DFT results

LiNbFeSi (space group F-43m, cubic)
functional: DFT (r2SCAN)
formation energy relative to the convex hull: 97 meV per atom
E_coh: 4.66 eV/atom
mass per unit volume: 6.29 g/cm^3

C8H6O5Zn (space group Pca21, orthorhombic)
functional: r2SCAN+rVV10
formation energy relative to the convex hull: 151 meV per atom
E_coh: 5.20 eV/atom
mass per unit volume: 1.99 g/cm^3

vacancy-ordered double perovskite Cs2RuBr6
functional: r2SCAN+rVV10
formation energy relative to the convex hull: 0.0 meV per atom
E_coh: 3.12 eV/atom
mass per unit volume: 4.76 g/cm^3

TlAuZrSe3 (space group P21/m, monoclinic)
functional: r2SCAN+rVV10
formation energy relative to the convex hull: 34 meV per atom
E_coh: 4.29 eV/atom
mass per unit volume: 8.10 g/cm^3
SOC-corrected formation energy: -0.883 eV/atom

CsInCl2F2 (space group P4/mmm, tetragonal)
functional: r2SCAN+rVV10
formation energy relative to the convex hull: 29 meV per atom
E_coh: 3.70 eV/atom
mass per unit volume: 3.94 g/cm^3

InBr2F (space group C2/m, monoclinic)
functional: r2SCAN+rVV10
formation energy relative to the convex hull: 53 meV per atom
E_coh: 3.19 eV/atom
mass per unit volume: 4.33 g/cm^3

CdAu2I4 (space group I-4)
functional: r2SCAN+rVV10
formation energy relative to the convex hull: 123 meV per atom
E_coh: 2.31 eV/atom
mass per unit volume: 6.83 g/cm^3
SOC-corrected formation energy: -0.171 eV/atom

Na3SnSiO4(BO3) (space group P21/m, monoclinic)
functional: DFT (r2SCAN)
formation energy relative to the convex hull: 0.0 meV per atom
E_coh: 5.23 eV/atom
mass per unit volume: 3.55 g/cm^3
SOC-corrected formation energy: -2.363 eV/atom

Cs2RbBr3 (space group P-3m1, trigonal)
functional: r2SCAN+rVV10
formation energy relative to the convex hull: 32 meV per atom
E_coh: 3.14 eV/atom
mass per unit volume: 3.66 g/cm^3

LiEuP4O12 (space group C2/c)
functional: DFT (r2SCAN)
formation energy relative to the convex hull: 0.0 meV per atom
E_coh: 5.42 eV/atom
mass per unit volume: 3.49 g/cm^3

CsNaGe2Cl6 (space group C2/c, monoclinic)
functional: r2SCAN+rVV10
formation energy relative to the convex hull: 48 meV per atom
E_coh: 3.26 eV/atom
mass per unit volume: 2.83 g/cm^3

SrHgGa2Cl8 (space group R-3, rhombohedral)
functional: r2SCAN+rVV10
formation energy relative to the convex hull: 70 meV per atom
E_coh: 3.22 eV/atom
mass per unit volume: 3.47 g/cm^3
SOC-corrected formation energy: -1.608 eV/atom